DFT results

| Formula | Symmetry | Functional | Remark | Result |
|---|---|---|---|---|
| NbMoCo | Cm | HSE06 | - | unit-cell volume 347.7 Å³; number of atoms in the cell 24 |
| Ba2AuP | Fm-3m | PBEsol | - | unit-cell volume (Z = 4) 463.0 Å³ |
| Na3LiMg4Al2(PO4)6 | C2 | r2SCAN | - | unit cell volume 1562 Å³; number of formula units Z 4; volume per atom 9.760 Å³ |
| CsAu3O2 | P-3m1 | PBE | - | cell volume 173.1 Å³; number of atoms in the cell 6; volume per atom 28.84 Å³ |
| ordered Na0.5Li2.5As | R-3m | r2SCAN | - | unit cell volume (hexagonal axes) 367.7 Å³; number of atoms in the cell 24; volume per atom 15.32 Å³ |
| GaSi3C3N | Pm | SCAN+rVV10 | - | unit-cell volume 83.78 Å³; number of formula units Z 1 |
| BaCaZr2O6 | Pmm2 | rigid-ion Morse (force field) | - | cell volume V 144.7 Å³; number of formula units Z 1 |
| Pb2SnCd2Se5 | R3m | PET-MAD-S 1.6 (machine-learned potential) | - | volume of the conventional unit cell (hexagonal axes) 790.5 Å³; number of formula units Z 3 |
| Li2MnN2 | Ibam | r2SCANh | - | unit cell volume 202.0 Å³; number of atoms in the cell 20 |
| FeSnPb2O6 | R3 | rVV10 | doubtful | volume of the unit cell (hexagonal axes) 463.6 Å³; number of atoms in the cell 30 |
| ordered Cs2Te0.5S0.5Se2 | Cm | MS0 | - | unit-cell volume (20 atoms) 816.8 Å³ |
| La2Mg15In2 | R-3m | r2SCAN | - | conventional cell volume (hexagonal axes, Z = 3) 1395 Å³; volume per atom 24.47 Å³ |
| Ga3Al3NP5 | Pmm2 | GFN1-xTB (tight binding) | - | unit cell volume 243.9 Å³; number of formula units Z 1 |
| Sn2CGe | Cm | r2SCAN | - | unit cell volume 347.2 Å³; number of atoms in the cell 16 |
| Mn3Pd5CuPb | Pmm2 | r2SCAN | - | cell volume V (10 atoms) 156.4 Å³ |
| OsSbP | Pmn21 | r2SCAN | - | volume of the unit cell (Z = 2) 108.4 Å³; volume per atom 18.07 Å³ |
| CaLa2TiO6 | R-3 | r2SCAN | - | volume of the unit cell (hexagonal axes) 407.8 Å³; number of atoms in the cell 30 |
| FeB-type ZrSi | - | PBEsol | - | conventional cell volume (Z = 4) 138.5 Å³ |
| ordered Sr0.5Ca0.5Ti0.5Zr0.5O3 | F-43m | MACE-MPA-0 (machine-learned potential) | - | volume of the conventional unit cell (40 atoms) 529.8 Å³ |
| 4H-SnS2 | - | SCAN+rVV10 | - | volume of the unit cell (6 atoms) 138.9 Å³ |
| RuCo3 | R-3m | PBEsol | - | volume of the unit cell (hexagonal axes) 134.8 Å³; number of atoms in the cell 12 |
| AuCu3-type YIn3 | - | MACE-MPA-0 (machine-learned potential) | - | unit cell volume 100.5 Å³; number of formula units Z 1 |
| Cs2SnSb2 | Ibam | PBEsol | - | volume of the conventional unit cell 916.1 Å³; number of formula units Z 4 |
| Rb2BaTa2O7 | I4/mmm | r2SCAN | - | unit-cell volume (24 atoms) 369.6 Å³ |